DFT results

1. CdZn3Mn3Sc2 (Cm): SevenNet-0 (machine-learned potential) volume of the unit cell 282.9 Å³, number of formula units Z 2
2. K4PbF6 (R-3c): r2SCAN meta-GGA volume of the unit cell (hexagonal axes, Z = 6) 1274 Å³, volume per atom 19.30 Å³
3. CaIrRuGe2 (I-4m2): HISS volume of the unit cell (Z = 2) 177.3 Å³, volume per atom 17.73 Å³
4. CaLiH (P4/nmm): r2SCAN meta-GGA volume of the unit cell 126.2 Å³, number of atoms in the cell 6